{"compound": "InGa₃Al₄As₈", "space_group": "C2", "method": "PBEsol", "cell volume (32 atoms) [Å³]": 754.7}